RbK2NpBr6 (P21/c), 237Np Mössbauer spectrum by DFT (r2SCAN) -> Np IS vs. NpAl₂ 29 mm/s
NpLuO₃ (Pnma), 237Np nuclear gamma resonance (NGR) spectrum by DFT (r2SCAN) -> Np IS vs. NpAl₂ 27 mm/s